r²SCAN0+SOC run on BiSbOSe2 in No. 36 finished: calculated band gap = 1.50 eV
TASK run on ordered Mg0.25Cd0.5Zn0.25Te in No. 8 finished: calculated band gap = 2.44 eV
HSE06 run on In2SnS4 in No. 63 finished: calculated band gap = 0.66 eV
HSE06 run on ordered Hg0.2Zn0.8Te in No. 160, [1-100] axis strained uniaxially by +3% finished: calculated band gap = 1.16 eV
PBEsol+SOC run on Heusler TiCu2In finished: calculated band gap = 0.00 eV
r²SCAN+rVV10 run on Tl3(SeH)4 in No. 2 finished: calculated band gap = 0.00 eV
HSE06 run on K3CeBi2Se6 in No. 12 finished: calculated band gap = 2.68 eV
HSE06 run on Ta3HfO8 in No. 139 finished: calculated band gap = 0.00 eV